Computed values

Formula  Space group  Functional  Highest polar longitudinal optical phonon frequency [cm⁻¹]
CoSr3ON2  No. 123  r²SCAN and HSE06  802
barium lithium orthosilicate  No. 185  DFT-r2SCAN  988